At the r2SCAN+U level, MnFeVO<sub>6</sub> (space group P-42<sub>1</sub>m, #113) shows a ρ of 4.88 g/cm^3.

According to r2SCAN+rVV10, Sb<sub>2</sub>Te<sub>2</sub>Se (space group P2<sub>1</sub>/m, #11) has a ρ of 5.99 g/cm^3 and a cohesion energy of 2.83 eV/atom.

At the r2SCAN level, KNiPS<sub>4</sub> (space group I4/mcm, #140) shows a ρ of 2.32 g/cm^3, a decomposition energy (negative if stable) of -12 meV/atom and a cohesion energy of 3.69 eV/atom.

According to r2SCAN, MnNi6Al (space group Fm-3m) has a ρ of 8.16 g/cm^3, a decomposition energy (negative if stable) of 16 meV/atom, a cohesion energy of 4.64 eV/atom and a density of states at the Fermi energy of 0.54 per eV per atom.

According to r2SCAN+U, Ba<sub>6</sub>Co<sub>5</sub>NbO<sub>17</sub> (space group P-42m, #111) has a ρ of 6.27 g/cm^3, a decomposition energy (negative if stable) of 52 meV/atom and a density of states at the Fermi energy of 0.04 per eV per atom.

According to r2SCAN, KMnBi (space group P4/nmm, #129) has a ρ of 5.34 g/cm^3, a decomposition energy (negative if stable) of -84 meV/atom and a cohesion energy of 2.53 eV/atom.

According to r2SCAN, Mn<sub>2</sub>Fe<sub>2</sub>Se<sub>5</sub> (space group Cm, #8) has a ρ of 4.51 g/cm^3, a decomposition energy (negative if stable) of 110 meV/atom and a cohesion energy of 3.69 eV/atom.

According to PBE, Cs<sub>2</sub>Li<sub>2</sub>ZrTe<sub>4</sub> (space group P4<sub>2</sub>/mcm, #132) has a ρ of 4.12 g/cm^3 and a cohesion energy of 3.35 eV/atom.

At the r2SCAN+rVV10 level, NaTlPbO<sub>2</sub> (space group P2<sub>1</sub>/m, #11) shows a ρ of 8.38 g/cm^3, a decomposition energy (negative if stable) of -8 meV/atom and a cohesion energy of 3.66 eV/atom.

At the r2SCAN+D3 level, K<sub>3</sub>Bi<sub>3</sub>O<sub>8</sub> (space group P-3, #147) shows a ρ of 5.67 g/cm^3.

According to PBE, double perovskite Sr<sub>2</sub>InTaO<sub>6</sub> has a ρ of 6.83 g/cm^3, a decomposition energy (negative if stable) of -26 meV/atom and a cohesion energy of 5.92 eV/atom.

At the r2SCAN level, CoMnS<sub>2</sub> (space group P3m1, #156) shows a ρ of 3.76 g/cm^3, a decomposition energy (negative if stable) of 27 meV/atom and a cohesion energy of 4.25 eV/atom.